{"compound": "Th3Rh", "space_group": "Pnma", "method": "DFT (r2SCAN)", "unit-cell volume (16 atoms) [Å³]": 454.6, "volume per atom [Å³]": 28.41}